First-principles data

At the HSE06 level, trirutile-type magnesium ditantalate shows a cell volume of 204.8 Å³ and a number of atoms in the cell of 18.
At the HSE06 level, MgCN₂ (magnesium carbodiimide) [R-3m, rhombohedral] shows a cell volume (hexagonal axes) of 130.6 Å³ and a number of formula units Z of 3.
According to r2SCAN, MnFe5 [Cm] has a cell volume (12 atoms) of 151.1 Å³.
According to HSE06, Pd₁₀ZnHg [C2/m, monoclinic] has a cell volume of 365.7 Å³ and a number of formula units Z of 2.
According to r2SCAN+rVV10, CaLa₂S₄ (calcium lanthanum sulphide) [I-42d, tetragonal] has a cell volume (28 atoms) of 650.7 Å³.
At the r2SCAN level, Cu4Zn8In [I4/mmm] shows a cell volume of 367.4 Å³ and a number of formula units Z of 2.
At the SevenNet-l3i5 (machine-learned potential) level, NaLaHf₂O₆ [I-42m, tetragonal] shows a cell volume of 270.0 Å³ and a number of formula units Z of 2.
According to r2SCAN, Sc₂Hf₄Ga₃N₃ [C2/c, monoclinic] has a cell volume (48 atoms) of 745.4 Å³ and a volume per atom of 15.53 Å³.
According to HSE06, IrBiP [P2₁/c, monoclinic] has a cell volume of 233.9 Å³ and a number of atoms in the cell of 12.
At the LDA level, LaIrSi3 [I4mm] shows a cell volume of 175.9 Å³, a number of atoms in the cell of 10 and a volume per atom of 17.59 Å³.
At the r2SCAN level, Sc₃Se₄ [I4/mmm, tetragonal] shows a cell volume of 315.6 Å³ and a number of formula units Z of 2.
According to PBE+D3(BJ), Pt₃SSe₃Te₂ [P3m1, trigonal] has a cell volume of 187.1 Å³ and a number of atoms in the cell of 9.